According to PBEsol+DMFT, TiB4 [Immm] has an electronic specific-heat coefficient γ of 3.065 mJ/(mol K²).
At the PBEsol+DMFT level, Rh2Co6Ru [Immm] shows an electronic specific-heat coefficient γ of 48.636 mJ/(mol K²).
According to r2SCAN meta-GGA, RhMo4V5 [P4/mmm] has an E_hull of 40 meV/atom, a cohesion energy of 5.32 eV atom⁻¹, a N(EF) of 0.68 per eV per atom, an unrenormalised electronic heat capacity coefficient of 16.1 mJ/(mol K²) and a theoretical density of 8.69 g/cm^3.
According to PBEsol+DMFT, RePdO4 [P21/c] has an electronic specific-heat coefficient γ of 6.966 mJ/(mol K²).
According to r2SCAN, harmonic, Cr6O11 [P-1] (element: O) has an upper edge divided by lower edge of the lowest-frequency gap in the r2SCAN phonon spectrum (set to 1 without a gap) of 1, an E_ZPE (r2SCAN) of 76.8 meV/atom, a phonon entropy at 298 K calculated with r2SCAN of 235 J/(mol K), an oxygen phonon band centre ωav (r2SCAN) of 468 cm⁻¹, a r²SCAN average force constant of oxygen of 222 N/m and a single-axis r.m.s. atomic displacement √⟨u²⟩ of O at T = 0 K (r2SCAN meta-GGA) of 0.0506 Å.
According to r2SCAN meta-GGA, Pd7HfGe2 [I4/mmm] has an E_hull of 31 meV/atom, a cohesion energy of 4.93 eV atom⁻¹, a N(EF) of 0.21 per eV per atom, an unrenormalised electronic heat capacity coefficient of 5.0 mJ/(mol K²), a theoretical density of 10.99 g/cm^3 and a heat of formation with spin-orbit effects included of -0.641 eV atom⁻¹.
According to r2SCAN meta-GGA, Ca2Ir3Ga5 [Ibam] has an E_hull of 0.0 meV/atom, a cohesion energy of 4.64 eV atom⁻¹, a N(EF) of 0.49 per eV per atom, an unrenormalised electronic heat capacity coefficient of 11.5 mJ/(mol K²), a theoretical density of 9.26 g/cm^3 and a heat of formation with spin-orbit effects included of -0.656 eV atom⁻¹.
At the r2SCAN meta-GGA level, Al2CaP2 [P6_3/mmc] shows a phonon entropy Sph(50 K) of 5.5 J/(mol K), a phonon entropy Sph(100 K) of 27.5 J/(mol K), a phonon entropy Sph(200 K) of 78.5 J/(mol K), a phonon entropy Sph(298 K) of 119.0 J/(mol K), a phonon entropy Sph(600 K) of 200.0 J/(mol K) and a phonon entropy Sph(1000 K) of 262.0 J/(mol K).
According to PBEsol+DMFT, SrRh4P3 [P4/mmm] (+1.2% shear strain between [110] and [001]) has an electronic specific-heat coefficient γ of 6.352 mJ/(mol K²).
According to PBEsol+DMFT, Ni5Pt2(100) surface [C2/m] (d_slab = 4.0 Å) has an electronic specific-heat coefficient γ of 225.12 mJ/(mol K²).
At the r2SCAN+rVV10 level, amorphous Sb55Sn7Se38 (remark: a learned potential made the glass) shows a vibrational entropy (300 K) of 5.62 k_B per atom and a zero-point energy of 19.8 meV/atom.
At the r2SCAN, harmonic level, Cr2V3 [I4/mmm] shows an upper edge divided by lower edge of the lowest-frequency gap in the r2SCAN phonon spectrum (set to 1 without a gap) of 1, an E_ZPE (r2SCAN) of 41.6 meV/atom and a phonon entropy at 298 K calculated with r2SCAN of 126.5 J/(mol K).
According to PBEsol+DMFT, NiHoGe2 [Cmcm] has an electronic specific-heat coefficient γ of 4.204 mJ/(mol K²).
According to r2SCAN meta-GGA, Sn2In4Ba [P4_2/mnm] has an E_hull of 85 meV/atom, a cohesion energy of 2.87 eV atom⁻¹, a N(EF) of 0.36 per eV per atom, an unrenormalised electronic heat capacity coefficient of 5.88 mJ/(mol K²), a theoretical density of 6.53 g/cm^3 and a heat of formation with spin-orbit effects included of -0.282 eV atom⁻¹.
According to PBEsol+DMFT, FeMnB2 [Pmc2_1] has an electronic specific-heat coefficient γ of 38.280 mJ/(mol K²).
According to r2SCAN meta-GGA, Al4PtNi15 [P4/mmm] has an E_hull of 31 meV/atom, a cohesion energy of 4.83 eV atom⁻¹, a N(EF) of 0.76 per eV per atom, an unrenormalised electronic heat capacity coefficient of 35.8 mJ/(mol K²), a theoretical density of 8.81 g/cm^3 and a heat of formation with spin-orbit effects included of -0.343 eV atom⁻¹.
According to r2SCAN meta-GGA, Ca2AgAuP2 [P-6m2] has an E_hull of 14 meV/atom, a cohesion energy of 3.80 eV atom⁻¹, a N(EF) of 0.012 per eV per atom, an unrenormalised electronic heat capacity coefficient of 0.18 mJ/(mol K²), a theoretical density of 5.94 g/cm^3 and a heat of formation with spin-orbit effects included of -0.938 eV atom⁻¹.
According to r2SCAN+rVV10, harmonic, InBF4 [Pnma] has an upper edge divided by lower edge of the lowest-frequency gap in the r2SCAN phonon spectrum (set to 1 without a gap) of 2.28, an E_ZPE (r2SCAN) of 69.5 meV/atom and a phonon entropy at 298 K calculated with r2SCAN of 186.0 J/(mol K).
According to r2SCAN meta-GGA, Zn11Mn3 [Immm] has an E_hull of 56 meV/atom, a cohesion energy of 1.88 eV atom⁻¹, a N(EF) of 0.30 per eV per atom, an unrenormalised electronic heat capacity coefficient of 10.1 mJ/(mol K²) and a theoretical density of 7.15 g/cm^3.
At the r2SCAN meta-GGA level, MnNi4Zn [P-1] shows an E_hull of 94 meV/atom, a cohesion energy of 4.01 eV atom⁻¹, a N(EF) of 0.68 per eV per atom, an unrenormalised electronic heat capacity coefficient of 9.66 mJ/(mol K²) and a theoretical density of 8.63 g/cm^3.
At the r2SCAN+rVV10, harmonic level, Y2Bi4O8Te [P4/mmm] shows an upper edge divided by lower edge of the lowest-frequency gap in the r2SCAN phonon spectrum (set to 1 without a gap) of 1, an E_ZPE (r2SCAN) of 48.9 meV/atom and a phonon entropy at 298 K calculated with r2SCAN of 412 J/(mol K).
According to PBEsol+DMFT, GaSnCu2P4 [I-4] (at the lattice parameters of Cu2SnSiP4) has an electronic specific-heat coefficient γ of 8.976 mJ/(mol K²).
At the r2SCAN meta-GGA level, Ca2Pt4Ga3Sb [P-4m2] shows an E_hull of 57 meV/atom, a cohesion energy of 4.68 eV atom⁻¹, a N(EF) of 0.48 per eV per atom, an unrenormalised electronic heat capacity coefficient of 11.2 mJ/(mol K²), a theoretical density of 10.06 g/cm^3 and a heat of formation with spin-orbit effects included of -0.861 eV atom⁻¹.
According to PBEsol+DMFT, Sn2Ni2ScLa [P-3m1] has an electronic specific-heat coefficient γ of 7.590 mJ/(mol K²).